First-principles data

pyrite-type PtAs2 by r2SCAN → G_iso 99.9 GPa, tensile modulus (isotropic) 246 GPa, Poisson's ratio of a randomly oriented polycrystal 0.232, single-crystal elastic constant C11 335 GPa, single-crystal elastic constant C12 62.3 GPa, single-crystal elastic constant C13 62.3 GPa
NaHoPd6O8 in Pm-3 by r2SCAN → interband imaginary permittivity ε″ at 0.5 eV 14, interband imaginary permittivity ε″ at 0.75 eV 7.0, interband imaginary permittivity ε″ at 1 eV 6.9, interband imaginary permittivity ε″ at 1.25 eV 14, interband imaginary permittivity ε″ at 1.5 eV 11, interband imaginary permittivity ε″ at 2 eV 11
Sr2InZrO6 in P21/c by r2SCAN → elastic modulus c11 204 GPa, elastic modulus c12 109 GPa, elastic modulus c13 93.4 GPa, elastic modulus c22 199 GPa, elastic modulus c23 82.2 GPa, elastic modulus c33 223 GPa
WCr3Ni12 in P4/mmm by r2SCAN → average volume per atom 11.2 Å³/atom
Pd8AgTe2 in Cm by r2SCAN → N(E_F) 0.51 per eV per atom
defect chalcopyrite HgAl2Se4 in I-4, Se-on-Al antisite defect, site 2b at 0 0 0.5 by r2SCAN with HSE06 band edges (remark: further charges may be stable) → ZPL position for hole capture by a center of charge 0 1.23 eV, reorganization energy for hole capture by the q = 0 defect 0.61 eV, ⟨ħω⟩ (h⁺ capture, initial q = 0) 14 meV, lower bound on the Huang–Rhys factor S for hole capture in charge state 0 43.4, classical energy barrier for hole capture by multiphonon emission at charge 0 0.16 eV, vertical emission energy for radiative hole capture by the 0 state 0.62 eV
Ra2Os7O18 in P-1 by r2SCAN → Ra-6d N(E_F) per eV per Ra atom 0.038, Os-5d N(E_F) per eV per Os atom 0.76, O-2p N(E_F) per eV per O atom 0.15
CsRbSiTeSe2 in C2/m by r2SCAN+rVV10 → ΔE_hull 1 meV/atom, cohesive energy per atom 3.44 eV atom⁻¹, mass density 4.01 g/cc, formation energy per atom including spin-orbit coupling -1.051 eV atom⁻¹